Task: estimate the DFT-PBEsol result for BaBi2Sb in P4/mmm (wavelength: 633, thickness: 10).
Answer: chroma C* 6, share of sunlight that a flat surface absorbs 25 %, share of daylight that a film 10 nm thick passes 29 % and width of the hyperbolic range of photon energy 0.00 eV

Task: estimate the DFT-PBE result for BaSi3 in P6_3/mmc (wavelength: 633, thickness: 10).
Answer: chroma C* 3, share of sunlight that a flat surface absorbs 45 %, width of the hyperbolic range of photon energy 0.65 eV and contrast of the reflectance between polarisations at 633 nm 27 points

Q: What does DFT-PBEsol give for CaMg4Hg in Cmmm (wavelength: 300, thickness: 10)?
A: The chroma C* is 1, the share of sunlight that a flat surface absorbs is 17 %, the transmittance of daylight through a film 10 nm thick is 31 %, the width of the hyperbolic range of photon energy is 0.00 eV and the contrast of the reflectance between polarisations at 300 nm is 12 points.

Task: estimate the DFT-r2SCAN result for Li2NiRu3Si2 in P-4m2 (wavelength: 633, thickness: 10).
Answer: chroma C* 14, share of sunlight that a flat surface absorbs 31 %, transmittance of daylight through a film 10 nm thick 40 %, width of the hyperbolic range of photon energy 0.00 eV and contrast of the reflectance between polarisations at 633 nm 1 points

Q: What does DFT-PBEsol give for HfSiSe in P4/nmm (wavelength: 633, thickness: 10)?
A: The chroma C* is 0.00, the share of sunlight that a flat surface absorbs is 52 %, the share of daylight that a film 10 nm thick passes is 29 % and the width of the hyperbolic range of photon energy is 0.02 eV.

Q: What does r²SCAN+rVV10 give for Mo2In9S4 in P-3m1 (wavelength: 633, thickness: 10)?
A: The chroma C* is 7, the share of sunlight that a flat surface absorbs is 18 %, the transmittance of daylight through a film 10 nm thick is 29 %, the width of the hyperbolic range of photon energy is 0.16 eV and the contrast of the reflectance between polarisations at 633 nm is 9 points.

Q: What does DFT-PBE give for Mg5B in P6/mmm (wavelength: 250, thickness: 10)?
A: The chroma C* is 2, the share of sunlight that a flat surface absorbs is 19 %, the transmittance of daylight through a film 10 nm thick is 29 %, the width of the hyperbolic range of photon energy is 0.00 eV and the contrast of the reflectance between polarisations at 250 nm is 1 points.

Task: estimate the r²SCAN+D4 result for Hf3Te2 in I4/mmm (wavelength: 633, thickness: 10).
Answer: chroma C* 4, share of sunlight that a flat surface absorbs 61 %, share of daylight that a film 10 nm thick passes 40 % and width of the hyperbolic range of photon energy 0.00 eV

Task: estimate the DFT-PBE result for Pd2Sn in P6_3/mmc (wavelength: 633, thickness: 10).
Answer: chroma C* 5, share of sunlight that a flat surface absorbs 38 %, share of daylight that a film 10 nm thick passes 34 % and width of the hyperbolic range of photon energy 0.20 eV